HSE gives B8O in #8 a computed band gap with spin-orbit coupling of 3.15 eV.
r²SCAN gives ZnV4C2Sb in #187 a computed band gap with spin-orbit coupling of 0.00 eV.